Calculations on melt-quenched amorphous Se-Ge-As (35 at.% Ge and 28 at.% As, balance Se) with r2SCAN+rVV10 (remark: a learned potential made the glass; this method failed its lab check; its conductivities tend to be low) yield an AF thermal conductivity at 600 K of 0.184 W m⁻¹ K⁻¹.
With DFT-PBEsol, we obtain for Ga₄SiO₈ in C2/m (remark: without LO-TO splitting) a highest Γ-point phonon frequency of 841 cm⁻¹.
Calculations on ScHf₂AgN in P4/mmm with DFT-r2SCAN yield an interband ε2 averaged over 800–2500 nm of 15.
With MACE-MPA-0 (machine-learned potential), we obtain for Pd₂Sn in Cmc2₁ a lowest zone-center optical phonon frequency (negative if imaginary) of 51.51 cm⁻¹.
Calculations on amorphous Hf0.6Si0.4O2 on GaN with r2SCAN with hybrid band edges (remark: a learned potential made the glass) yield a valence band offset (barrier for holes) of 1.31 eV.
With DFT-r2SCAN, we obtain for Ag₂Zn in P3̄m1 a mean atoms-in-molecules (AIM) basin volume for Ag of 17.4 Å³ and a mean atoms-in-molecules (AIM) basin volume for Zn of 13.9 Å³.
Calculations on C₁₄H₁₄Cu₂I₂N₄ in C2/c with DFT-HSE06 yield a calculated energy band gap of 2.10 eV.
Calculations on Pd₃Ga₂S₂ in R3̄m with DFT-r2SCAN yield a mean Bader charge on palladium atoms of -0.07 e, a mean Bader charge on gallium atoms of 0.66 e and a mean Bader charge on sulfur atoms of -0.55 e.
With DFT-PBEsol, we obtain for InGaS2 in P21/m (+1.6% biaxial strain in the (010) plane) a lowest zone-center optical phonon frequency (negative if imaginary) of 37.02 cm⁻¹.
With DFT-r2SCAN, we obtain for CoRu in Pmma a bulk modulus of 249 GPa.
With r2SCAN+rVV10 with HSE06 band edges, we obtain for F-43m CdSe(110) on Cc Cu2SnS3(010) a valence-band edge of CdSe above that of Cu₂SnS₃ of -0.44 eV and a conduction-band edge of CdSe above that of Cu₂SnS₃ of 0.35 eV.
Calculations on Ti₆Ir₇Al₁₆ in Fm3̄m with DFT-r2SCAN yield a n(Ti 3d) per atom summed over filled states of 2.9, a DOS-weighted average of E − EF over occupied Ti 3d states of -1.19 eV, a n(Ir 5d) per atom summed over filled states of 8.2, a DOS-weighted average of E − EF over occupied Ir 5d states of -3.33 eV, a n(Al 3p) per atom summed over filled states of 2.2 and a DOS-weighted average of E − EF over occupied Al 3p states of -3.82 eV.